Crystal & Space group & System & observed & Theory & Remark & Result \\
\hline
Lu6Ge4O17 & P2/c & point defect H_i, at the chemical potential limit most favorable to the defect & - & r²SCAN with HSE06 band edges & - & defect formation energy of the +1 charge state for E_F at the valence band edge -1.99 eV; defect formation energy of the -1 charge state for E_F at the valence band edge 5.39 eV \\
AlCoRuHf & Imm2 & - & - & r2SCAN meta-GGA & - & average volume per atom 14 Å³/atom \\
PbZr0.25Ge0.75O3/AgSbO3 on SrTiO3(001) & - & - & - & a dielectric-dependent hybrid + spin-orbit coupling & - & valence-band edge of PbZr0.25Ge0.75O3 above that of AgSbO3 0.0518 eV; computed band gap E_g of PbZr0.25Ge0.75O3 3.25 eV; computed band gap E_g of AgSbO3 0.999 eV \\
TlPbI3 & Cmcm & - & - & LAK & - & formation enthalpy -0.8 eV atom⁻¹ \\
MnMg6As2 & P-62c & - & - & DFT (PBEsol) & not the ground state & magnetic moment per atom 0.4 μ_B/atom \\
RhMo2Ti5 & Pbam & - & - & r2SCAN meta-GGA & - & magnetization 0.10 T; spin polarization at E_F 32 % \\
chalcopyrite AlAgS2 & - & point defect F_S & - & r²SCAN with HSE06 band edges & - & zero-phonon energy for hole capture at a centre of charge -1 1.83 eV; reorganization energy for hole capture by the q = -1 defect 0.64 eV; mean energy of the phonons coupled to hole capture by a centre of charge -1 27 meV; lower bound on the Huang–Rhys factor S for hole capture in charge state -1 23.7; classical barrier for nonradiative hole capture in charge state -1 0.55 eV; peak emission energy E_em for hole capture at charge -1 (if radiative) 1.19 eV \\
CoCaGeSi2 & I4mm & - & - & DFT (PBEsol) & without LO-TO splitting & highest phonon wavenumber at q = 0 (without LO–TO splitting) 406 1/cm \\
SnAu6Sb2 & Fdd2 & 121Sb Mössbauer spectroscopy & - & r2SCAN meta-GGA & - & Sb Mössbauer isomer shift with respect to InSb -1.53 mm/s; quadrupole coupling eQV_zz at the Sb site -3.03 mm/s; electric field gradient (EFG) V_zz at antimony nuclei 6.91 ×10²¹ V/m²; Sb-site field-gradient asymmetry parameter 0.55 \\
GaLa5Se8 & I-4 & - & - & r²SCAN+rVV10 & - & formation enthalpy -2.1 eV atom⁻¹ \\
ZnPtSr & P-6m2 & - & - & r2SCAN meta-GGA & - & shear modulus 24.4 GPa; Young modulus 65.2 GPa; transverse contraction ratio 0.33; D_calc 8.16 g/cm^3; bulk modulus under hydrostatic loading 60.4 GPa; universal anisotropy index A^U 0.45 \\
Al8LaBa3 & R3m & - & - & r2SCAN meta-GGA & - & volume-normalised absorption cross-section of a small spherical particle in water over 400–700 nm 15 μm²/μm³; volume-normalised absorption cross-section of a small spherical particle in water over 700–1350 nm 4.4 μm²/μm³ \\
Zn2SrN2 & P-3m1 & - & - & HSE06 + spin-orbit coupling & - & undoped Seebeck coefficient at 900 K -599 uV/K \\
CuAu-ordered Ga2AsP(100) surface & - & GaP-terminated, with GaAs beneath, from the bulk band edges & - & r2SCAN meta-GGA & - & surface electron affinity χ 3.7 eV \\
BaTe & Pm-3m & - & - & HSE06 + spin-orbit coupling & - & relaxation-time-normalized electrical conductivity of the undoped crystal at 900 K 0.0017 ×10¹⁸ per Ω m s \\
zinc-blende BeS & F-43m & - & formation enthalpy -55.8 kcal/mol, or -1.21 eV/atom (298 K) & r²SCAN+D3 & - & formation enthalpy -1.2 eV atom⁻¹ \\